DFT results

PET-MAD-S 1.6 (machine-learned potential) gives Cs2CuAgPo2 (P-4m2, tetragonal) a unit cell volume of 217.6 Å³ and a number of atoms in the cell of 6. r2SCAN gives TlCdInI3Br3 (P1, triclinic) a unit cell volume (Z = 1) of 345.5 Å³. MACE-MPA-0 (machine-learned potential) gives CdNiF4 (P4/mmm, tetragonal) (remark: not the ground state) a unit cell volume (6 atoms) of 71.32 Å³. PET-OMAD-S (machine-learned potential) predicts that HfNb3B8 (P6/mmm, hexagonal) has a unit cell volume (Z = 1) of 111.0 Å³. PBEsol predicts that Ba6AlBiSb (P-6, hexagonal) has a unit cell volume of 371.1 Å³, a number of atoms in the cell of 9 and a volume per atom of 41.23 Å³. revTPSS predicts that Na2In2GeSe6 (Cc) has a unit cell volume of 1301 Å³, a number of atoms in the cell of 44 and a volume per atom of 29.56 Å³. r2SCAN gives Ag3SF (R3, rhombohedral) a unit cell volume (hexagonal axes, 15 atoms) of 289.4 Å³. PBEsol gives MnP-type IrSi a unit cell volume of 112.2 Å³ and a number of formula units Z of 4.